Computed values

Co3AlCu3 [Cm] by PBEsol+DMFT → electronic specific-heat coefficient γ 57.638 mJ/(mol K²)
V-Mn-Fe-In compound VMnFeIn [No. 216], on the lattice of VMnFeAl by PBEsol+DMFT → electronic specific-heat coefficient γ 21.964 mJ/(mol K²)
V-Pt compound VPt4 [No. 87], (110)-oriented surface, 4.3 Å film by PBEsol+DMFT → electronic specific-heat coefficient γ 31.785 mJ/(mol K²)
NiAs-type NbS by PBEsol+DMFT → electronic specific-heat coefficient γ 3.560 mJ/(mol K²)
Tl2CuCl2Br2 [No. 139] by PBEsol+DMFT → electronic specific-heat coefficient γ 14.462 mJ/(mol K²)
YRu2GeP [No. 107] by PBEsol+DMFT → electronic specific-heat coefficient γ 4.240 mJ/(mol K²)
tantalum cobalt phosphide TaCoP [No. 62] by PBEsol+DMFT → electronic specific-heat coefficient γ 6.243 mJ/(mol K²)
Co2PdPtNi8 [C2/m] by PBEsol+DMFT → electronic specific-heat coefficient γ 266.2 mJ/(mol K²)
La4Co3PdGe4N4 [No. 121] by PBEsol+DMFT → electronic specific-heat coefficient γ 16.90 mJ/(mol K²)
Zr2NbC2N [No. 164] by PBEsol+DMFT → electronic specific-heat coefficient γ 3.210 mJ/(mol K²)
tantalum palladium germanide TaPdGe [No. 186] by PBEsol+DMFT → electronic specific-heat coefficient γ 4.041 mJ/(mol K²)
hafnium niobium carbide Hf2Nb2C3 [No. 12] by PBEsol+DMFT → electronic specific-heat coefficient γ 5.306 mJ/(mol K²)